Simulation summary

DFT (r2SCAN) predicts that Al32N31P [P-43m] has a shear modulus of 126 GPa and a Young's modulus of 314 GPa.

DFT (r2SCAN) predicts that Zr4Ni3Rh intermetallic [Pmm2] has a reflectance (450 nm) of 50 %, a reflectance (550 nm) of 54 %, a reflectance (633 nm) of 56 % and a reflectance (650 nm) of 57 %.

DFT (r2SCAN) predicts that CaMg2AsP [P3m1] (at 300 K) has a frequency below which heat is carried in 100 nm grains (50%) of 97 cm-1 and a frequency below which heat is carried in 100 nm grains (90%) of 182 cm-1.

r2SCAN+rVV10 predicts that CsYZnCl6 [P312] has an electrons per atom (filled shells, Cs 5p) of 6.0, a band centre from the valence band top (filled shells, Cs 5p) of -5.72 eV, an electrons per atom (filled shells, Y 4d) of 1.6, an electrons per atom (filled shells, Zn 3d) of 10, a band centre from the valence band top (filled shells, Zn 3d) of -4.55 eV and an electrons per atom (filled shells, Cl 3p) of 5.6.

DFT (r2SCAN) predicts that nickel palladium sulfide (Ni2PdS4) [Fd-3m] has a field gradient Vzz (Ni) of -1.36 ×10²¹ V/m², a field gradient's asymmetry (Ni) of 0.00, a quadrupole coupling size (Ni) of 5.31 MHz, a highest NQR line (Ni) of 2.66 MHz, a field gradient Vzz (Pd) of 0.00 ×10²¹ V/m² and a field gradient Vzz (S) of 1.62 ×10²¹ V/m².

DFT (r2SCAN) gives Be3S2Se2Zn [R3m] a lowest optical phonon at the zone centre (negative if imaginary) of 61.96 cm⁻¹, a mean electronic relative permittivity of 5.447, a long-wavelength refractive index (mean over directions) of 2.334 and a birefringence (extraordinary less ordinary index) of 0.016.

DFT (r2SCAN) predicts that sodium aluminum arsenide (Na3AlAs2) [Ibam] (remark: without LO-TO splitting) has a highest zone-center phonon frequency of 359 cm-1.

DFT (r2SCAN) predicts that cerium plutonium iridium phosphide (CePuIr2P2) [P-3m1] has a states at Fermi level with spin-orbit coupling of 0.38 per eV per atom.

HSE06+D3 gives C8H6Se2 [P21/c] (remark: doubtful: the result may have an error that comes from the set-up or the analysis) a mean electron effective mass of 2.79 m_e.

DFT (r2SCAN) predicts that Fe2CuAl intermetallic [I4/mmm] has a field gradient Vzz (Al) of -1.46 ×10²¹ V/m², a field gradient's asymmetry (Al) of 0.00, a quadrupole coupling size (Al) of 5.17 MHz and a highest NQR line (Al) of 1.55 MHz.

Measurements on AlFe3 (Fm-3m) find a saturation moment per atom of 1.3 μB. HSE03 predicts that L12 AlFe3 has a net magnetic moment of 1.92 μB/atom.

DFT (r2SCAN) gives Ba8PdAu2Zn intermetallic [P2/m] a sizes of spin moments (with spin-orbit coupling, Zn) of 0.21 μB.

DFT (r2SCAN) predicts that CePt4In intermetallic [F-43m] has a wavelength (dip in reflectance) of 670 nm and a reflectance (dip in reflectance) of 51 %.

DFT (r2SCAN) gives ZnIn2GeN4 [I-42m] (at 300 K) a median free path (heat carriers) of 210 nm, a median speed (heat carriers) of 3.2 km/s and a median lifetime (heat carriers) of 56 ps.

r2SCAN+rVV10 gives C6Cl2N4S2 [P21/c] an energy above hull of 260 meV/atom, a cohesive energy of 5.13 eV/atom and a density of 2.09 g/cm³.

DFT (r2SCAN) predicts that CsGdO12P4 [P21/c] has a rms displacement along one axis at 0 K (Cs) of 0.047 Å, a rms displacement along one axis at 0 K (Gd) of 0.031 Å, a rms displacement along one axis at 0 K (P) of 0.041 Å and a rms displacement along one axis at 0 K (O) of 0.059 Å.

r2SCAN shifted to the HSE06 gap predicts that sodium dysprosium yttrium sulfide (Na2DyYS4) [P2/m] has a refractive index at 589 nm (perpendicular to the ab plane) of 2.22, a refractive index at 589 nm (along a) of 2.36 and a refractive index at 589 nm (along b) of 2.36.

DFT (r2SCAN) gives cesium cadmium hydride (Cs2CdH4) [Pnma] a hole mass (along a) of 1.5 m_e, a hole mass (along c) of 3.8 m_e and a hole mass (along b) of 8.9 m_e.

OFR2 gives Nb5Zn intermetallic [P-62m] a formation energy of 0.21 eV/atom.

DFT (r2SCAN) predicts that Cs2F4O2Te [C2/m] has an electrons per atom (filled shells, O 2p) of 5.0, a band centre from the valence band top (filled shells, O 2p) of -0.95 eV, an electrons per atom (filled shells, F 2p) of 5.6 and a band centre from the valence band top (filled shells, F 2p) of -3.62 eV.

PBEsol+DMFT gives the (001) surface of Co4AgSe8 [F-43m] (5.0 Å film) a largest lasting moment of a d shell in the paramagnet of 0.346 μB, a largest instantaneous moment of a d shell of 1.503 μB and a mass enhancement of the quasiparticles of 1.427.

r2SCAN shifted to the HSE06 gap gives AgC2Li2O6 [P-1] a refractive index at 589 nm (at 55° from c) of 1.62, a refractive index at 589 nm (at 47° from c) of 2.13 and a refractive index at 589 nm (at 31° from a) of 2.49.

DFT (r2SCAN) predicts that Hf2MoAl3 intermetallic [R-3m] has a resistivity times mean free path along worst axis of 18.8 ×10⁻¹⁶ Ω m².

DFT (r2SCAN) predicts that Ni3InTe2 [I4/mmm] has a shear modulus of 37.8 GPa, a Young's modulus of 98.6 GPa, a Poisson ratio of 0.30, a density of 7.75 g/cm³, a hydrostatic bulk modulus of 80.8 GPa and a universal anisotropy index of 0.34.